## LiEuAs in No. 194
r2SCAN+rVV10 results
cell volume: 130.9 Å³
number of atoms in the cell: 6
volume per atom: 21.81 Å³

## Ta$_2$WMo in No. 123
EAM (force field) results
conventional cell volume: 66.97 Å³
number of atoms in the cell: 4

## KNaMg$_2$Bi$_2$ in No. 99
DFT (r2SCAN) results
cell volume V: 189.2 Å³
number of formula units Z: 1
volume per atom: 31.54 Å³

## W3S5Se in P3m1
rev-vdW-DF2 results
cell volume: 165.3 Å³
number of formula units Z: 1

## UNb$_2$O$_6$ in No. 12
r2SCAN+U results
unit-cell volume: 238.3 Å³
number of formula units Z: 2

## Cd3Hg3SeS2Te3 in Cm
PET-OMat-S (machine-learned potential) results
conventional cell volume: 773.3 Å³
number of formula units Z: 2
volume per atom: 32.22 Å³

## SrMo3W3S8 in P1
MACE-MPA-0 (machine-learned potential) results
cell volume: 287.5 Å³
number of atoms in the cell: 15

## SrNi$_9$ in No. 147
DFT (r2SCAN) results
conventional cell volume (Z = 3): 445.8 Å³

## V$_2$CoB$_2$ in No. 71
DFT (r2SCAN) results
cell volume V (10 atoms): 91.90 Å³

## MoOCl$_2$ in No. 12
revPBE+D3 results
volume of the conventional unit cell (Z = 4): 298.6 Å³

## K$_2$TaSbO$_6$ in No. 225
DFT (r2SCAN) results
unit-cell volume (40 atoms): 501.9 Å³
volume per atom: 12.55 Å³

## As$_2$SeS$_2$ in No. 8
PBE+D3(BJ) results
unit cell volume (Z = 4): 426.5 Å³

## Ru$_2$PtIn in No. 139
SG4 results
volume of the unit cell: 120.9 Å³
number of atoms in the cell: 8
volume per atom: 15.11 Å³

## Tm$_4$MgHgS$_8$ in No. 216
DFT (LDA) results
unit cell volume: 1293 Å³
number of formula units Z: 4

## TiMnIr$_6$ in No. 187
SevenNet-0 (machine-learned potential) results
unit cell volume (Z = 1): 114.2 Å³
volume per atom: 14.27 Å³

## La$_6$Rh$_3$Cu in No. 11
DFT (r2SCAN) results
cell volume V: 587.4 Å³
number of atoms in the cell: 20

## TaNi in No. 221
EAM (force field) results
cell volume (Z = 1): 27.84 Å³

## orthorhombic ZnTa$_2$O$_6$
hybrid DFT (HSE06) results
volume of the conventional unit cell: 409.0 Å³
number of formula units Z: 4
volume per atom: 11.36 Å³

## CeMoO$_4$Br in No. 7
r2SCAN+U results
cell volume V: 460.9 Å³
number of atoms in the cell: 28
volume per atom: 16.46 Å³

## Sc$_5$InN$_6$ in No. 65
SevenNet-0 (machine-learned potential) results
unit cell volume (24 atoms): 281.6 Å³

## La$_6$Sb$_2$PSe$_3$ in No. 12
r2SCAN+rVV10 results
volume of the unit cell (24 atoms): 726.5 Å³

## LiCrGe$_2$O$_6$ in No. 148
r2SCAN+U results
cell volume V (hexagonal axes, 30 atoms): 323.4 Å³
volume per atom: 10.78 Å³

## Mg2ZrGeN4 in Pmn21
PET-OMat-S (machine-learned potential) results
unit cell volume: 210.8 Å³
number of formula units Z: 2

## Pr$_2$CF$_2$ in No. 164
r2SCAN+rVV10 results
volume of the unit cell: 86.10 Å³
number of formula units Z: 1

## ScNbSb in No. 62
DFT (r2SCAN) results
unit cell volume (Z = 4): 254.3 Å³

## HgInTeI in No. 156
MACE-MPA-0+D3(BJ) (machine-learned potential) results
cell volume (Z = 1): 145.3 Å³

## Zr$_3$Ni$_4$Ge$_4$ in No. 71
DFT (r2SCAN) results
conventional cell volume (Z = 2): 329.4 Å³
volume per atom: 14.97 Å³

## Cs2CdGeTe4 in I-42m
MACE-MPA-0 (machine-learned potential) results
unit-cell volume (16 atoms): 666.4 Å³

## MgIn2Se4 in I-42m
PET-MAD-S 1.6 (machine-learned potential) results
volume of the conventional unit cell: 401.5 Å³
number of formula units Z: 2
volume per atom: 28.68 Å³

## Pt$_7$Ga$_2$Sn in No. 139
PET-MAD-S 1.6 (machine-learned potential) results
unit cell volume: 327.6 Å³
number of formula units Z: 2
volume per atom: 16.38 Å³

## HfScW2V2 in Imm2
DFT-PBEsol results
cell volume V (Z = 2): 202.2 Å³
volume per atom: 16.85 Å³

## Ge$_4$S$_7$Se in No. 160
DFT-PBEsol results
unit cell volume (hexagonal axes, 36 atoms): 702.0 Å³